First-principles data

Formula & Symmetry & Functional & Result \\
\hline
monoclinic BaGaPaO$_{5}$ & #15 & DFT (r2SCAN) & size of the Ga NMR quadrupolar coupling C$_{Q}$ 8.82 MHz; frequency of the uppermost Ga NQR line 4.84 MHz; principal EFG component V$_{zz}$ at the Pa site -29.5 ×10²¹ V/m²; quadrupole asymmetry parameter for protactinium 0.40 \\
Hf4TiC5 & I4/m & DFT (r2SCAN) & size of the Ti NMR quadrupolar coupling C$_{Q}$ 8.00 MHz; frequency of the uppermost Ti NQR line 1.71 MHz \\
orthorhombic PbYCuSe$_{2}$S & #63 & DFT (r2SCAN) & size of the Cu NMR quadrupolar coupling C$_{Q}$ 1.34 MHz; frequency of the uppermost Cu NQR line 0.741 MHz; principal EFG component V$_{zz}$ at the Se site 5.36 ×10²¹ V/m²; quadrupole asymmetry parameter for selenium 0.82; principal EFG component V$_{zz}$ at the S site -5.84 ×10²¹ V/m²; quadrupole asymmetry parameter for sulfur 0.74 \\
orthorhombic ScNbRu$_{2}$ & #51 & DFT (r2SCAN) & size of the Nb NMR quadrupolar coupling C$_{Q}$ 17.2 MHz; frequency of the uppermost Nb NQR line 2.87 MHz \\
LaMgCo & Cmcm & DFT (r2SCAN) & size of the Mg NMR quadrupolar coupling C$_{Q}$ 3.05 MHz; frequency of the uppermost Mg NQR line 0.912 MHz; principal EFG component V$_{zz}$ at the Co site -3.60 ×10²¹ V/m²; quadrupole asymmetry parameter for cobalt 0.46; size of the Co NMR quadrupolar coupling C$_{Q}$ 36.6 MHz; frequency of the uppermost Co NQR line 7.66 MHz \\
Y3Zn2Al & P4/mmm & DFT (r2SCAN) & size of the Al NMR quadrupolar coupling C$_{Q}$ 3.65 MHz; frequency of the uppermost Al NQR line 1.10 MHz \\
tetragonal TaNiRhPt & #119 & DFT (r2SCAN) & size of the Ni NMR quadrupolar coupling C$_{Q}$ 19.6 MHz; frequency of the uppermost Ni NQR line 9.81 MHz; principal EFG component V$_{zz}$ at the Rh site 3.29 ×10²¹ V/m²; quadrupole asymmetry parameter for rhodium 0.00 \\
SrMg2MnSe4 & Cmcm & DFT (r2SCAN) & size of the Mg NMR quadrupolar coupling C$_{Q}$ 2.91 MHz; frequency of the uppermost Mg NQR line 0.858 MHz; principal EFG component V$_{zz}$ at the Mn site -0.63 ×10²¹ V/m²; quadrupole asymmetry parameter for manganese 0.13; size of the Mn NMR quadrupolar coupling C$_{Q}$ 5.01 MHz; frequency of the uppermost Mn NQR line 1.50 MHz \\
monoclinic CsAlPo$_{2}$ & #15 & r2SCAN+rVV10 & size of the Al NMR quadrupolar coupling C$_{Q}$ 1.30 MHz; frequency of the uppermost Al NQR line 0.377 MHz; principal EFG component V$_{zz}$ at the Po site -62.9 ×10²¹ V/m²; quadrupole asymmetry parameter for polonium 0.06 \\
orthorhombic BaCa$_{2}$Sn & #63 & DFT (r2SCAN) & size of the Ca NMR quadrupolar coupling C$_{Q}$ 0.507 MHz; frequency of the uppermost Ca NQR line 0.105 MHz; principal EFG component V$_{zz}$ at the Sn site -5.61 ×10²¹ V/m²; quadrupole asymmetry parameter for tin 0.22 \\
trigonal SrNbTeO$_{6}$ & #163 & DFT (r2SCAN) & size of the Nb NMR quadrupolar coupling C$_{Q}$ 1.52 MHz; frequency of the uppermost Nb NQR line 0.253 MHz; principal EFG component V$_{zz}$ at the Te site 0.76 ×10²¹ V/m²; quadrupole asymmetry parameter for tellurium 0.00; principal EFG component V$_{zz}$ at the O site 7.97 ×10²¹ V/m²; quadrupole asymmetry parameter for oxygen 0.23 \\
Ag3NbI2F6 & C2/m & DFT (r2SCAN) & size of the I NMR quadrupolar coupling C$_{Q}$ 347 MHz; frequency of the uppermost I NQR line 96.4 MHz \\
trigonal TlPbDyBr$_{6}$ & #163 & r2SCAN+rVV10 & size of the Br NMR quadrupolar coupling C$_{Q}$ 85.1 MHz; frequency of the uppermost Br NQR line 43.0 MHz \\
trigonal Rb$_{3}$Sr(BO$_{3}$)$_{2}$ & #164 & DFT (r2SCAN) & size of the B NMR quadrupolar coupling C$_{Q}$ 2.62 MHz; frequency of the uppermost B NQR line 1.31 MHz; principal EFG component V$_{zz}$ at the O site 2.41 ×10²¹ V/m²; quadrupole asymmetry parameter for oxygen 0.41; size of the O NMR quadrupolar coupling C$_{Q}$ 1.49 MHz; frequency of the uppermost O NQR line 0.434 MHz \\
trigonal MnRhTiO$_{6}$ & #163 & r2SCAN+U & size of the O NMR quadrupolar coupling C$_{Q}$ 5.56 MHz; frequency of the uppermost O NQR line 1.55 MHz \\
tetragonal CaRu$_{2}$AsP & #107 & DFT (r2SCAN) & size of the Ru NMR quadrupolar coupling C$_{Q}$ 27.7 MHz; frequency of the uppermost Ru NQR line 7.45 MHz; principal EFG component V$_{zz}$ at the As site 6.58 ×10²¹ V/m²; quadrupole asymmetry parameter for arsenic 0.00; size of the As NMR quadrupolar coupling C$_{Q}$ 49.5 MHz; frequency of the uppermost As NQR line 24.7 MHz \\